formula; space group; system; functional; remark; result
barium magnesium fluoride (BaMgF₄); Cmc2₁, No. 36; -; DFT (r2SCAN); signs depend on the cell's orientation; "r33^ion -0.92 pm/V; r42^ion 0.72 pm/V; r13^ion -0.60 pm/V; r51^ion 0.22 pm/V; r23^ion -0.25 pm/V"
LaS(100)/IrO₂(110) interface; -; -; r2SCAN+rVV10; -; "work of interfacial separation 3.35 J m⁻²; smallest cross-interface atomic separation 2.27 Å; contact potential difference (CPD) -3.93 eV"
MgAl₂C₂(10-11) covered by AlN(10-10); -; -; r2SCAN+rVV10 with HSE06 band edges; -; "valence band offset ΔEv (positive if lower in MgAl₂C₂) -2.77 eV; conduction band offset ΔEc (positive if lower in MgAl₂C₂) 0.345 eV"
MnInGaF₆; P312, No. 149; -; r2SCAN+U shifted to the HSE06 gap; -; "threshold energy for direct absorption of 1 per micrometer 4.74 eV; theoretical onset energy in excess of the band gap Eg 0.41 eV; threshold energy for direct absorption of 10 per micrometer 4.98 eV; 589 nm absorption coefficient due to k-conserving transitions 0.00 per μm; theoretical maximum power conversion efficiency of a 0.5 μm thick solar cell from direct absorption 0.0 %"
KGaH₂; Cmcm, No. 63; conduction electrons; HSE06 with spin–orbit coupling; -; "peak τ-scaled power factor σS²/τ at 300 K 5.0 ×10¹⁰ W/(m K² s); peak τ-scaled power factor σS²/τ at 600 K 16 ×10¹⁰ W/(m K² s); peak τ-scaled power factor σS²/τ at 900 K 33 ×10¹⁰ W/(m K² s)"
Bi₂SbTe₃; P-3m1, No. 164; -; r2SCAN+rVV10; -; "mean Bi Bader volume 31.4 Å^3; mean Sb Bader volume 26.3 Å^3; mean Te Bader volume 38.3 Å^3"
ZrSnSi₂O₈; I-4, No. 82; (001)-plane biaxial strain: +3%; DFT (r2SCAN); doubtful; harmonic mean of the directional hole effective masses 3.165 mₑ
monolayer Sb2Te3 on Y(0001); -; -; r2SCAN+rVV10 with HSE06 band edges; "the sheet didn't stay whole; this method failed a lab check: a barrier's change between two contacts, against spectra"; "Schottky barrier height for electrons 0.0997 eV; Schottky barrier height for holes 0.634 eV"
Sc₂PtAl₄Si₂; I4/mmm, No. 139; -; SevenNet-0 (machine-learned potential); -; "C44 24.16 GPa; Poisson's ratio (Hill) 0.387; longitudinal sound velocity vl (polycrystalline) 5.463 km/s; transverse wave speed cT in a polycrystalline solid 2.348 km/s; elastic-constant Debye temperature TD 303.8 K"
baddeleyite (zirconia); -; -; DFT (r2SCAN); -; "mean onsite force constant of the zirconium atoms 356 N/m; mean onsite force constant of the oxygen atoms 212 N/m"
La₄Ti₃O₁₂(0001) covered by rhombohedral LaAlO₃(0001); -; -; r2SCAN+rVV10 with HSE06 band edges; -; "valence band offset ΔEv (positive if lower in La₄Ti₃O₁₂) -0.817 eV; conduction band offset ΔEc (positive if lower in La₄Ti₃O₁₂) -0.0689 eV"
lithium pyrosilicate (Li₆Si₂O₇); P-42₁m, No. 113; -; DFT (r2SCAN); -; magnetic moment 0.0 Bohr magnetons per atom